Calculated properties

| Compound | Symmetry | Case | Theory | Remark | Result | measured |
|---|---|---|---|---|---|---|
| CaNiN | P42/mmc | - | DFT-HSE06 | without LO-TO splitting | highest-frequency Γ mode without LO–TO splitting 854 cm-1 | - |
| InS | Pnnm | - | r²SCANh | - | calculated energy band gap 2.30 eV | band gap = 1.9 eV (orthorhombic) |
| Ge₄S₃Te | #12 | - | TM | doubtful: it includes the strain energy of another functional's geometry | E_f -0.16 eV/atom | - |
| Mo₂NiCrB₂ | #30 | - | DFT-r2SCAN | - | mean bond length at the Ni site for 4-fold coordination 2.202 Å | - |
| goslarite (ZnSO₄·7H₂O) | - | - | HSE06+D3 | - | calculated E_g^dir 6.92 eV | - |
| HfAg₂BaF₈ | #10 | - | DFT-HSE06 | - | calculated E_g^dir 4.34 eV; calculated energy gap including spin-orbit interaction 4.28 eV; calculated SOC-corrected minimum direct gap 4.30 eV | - |
| Rh₂BaSi₉ | #15 | electrons in the conduction band | r²SCAN+SOC | The undoped crystal's own electrons and holes change the coefficient by 10 μV/K or more up to 10¹⁹ per cm³ at 300 K, up to 10²⁰ at 600 K and up to 10²⁰ at 900 K, and the second set's often at heavier doping and lower temperature too. Those values, of which some even have their sign reversed, hang on the gap, and on giving electrons and holes the same relaxation time. HSE06 gives these bands a gap of 0.33 eV | S (300 K, doping 1e+18 cm⁻³) 54 μV K⁻¹; S (300 K, doping 1e+19 cm⁻³) -247 μV K⁻¹; S (300 K, doping 1e+20 cm⁻³) -133 μV K⁻¹; S (300 K, doping 1e+21 cm⁻³) -21 μV K⁻¹ | - |
| CuZrSi₂ | #139 | - | DFT-r2SCAN | - | unscreened intraband plasma energy 4.27 eV; unscreened plasma energy (minimum over polarisation directions) 2.89 eV; ħω of the lowest plasmon 18.00 eV; percentage of solar radiation absorbed by an opaque slab 43 %; luminous transmittance of a 10 nm thick film 21 %; bandwidth of hyperbolic dispersion 0.00 eV | - |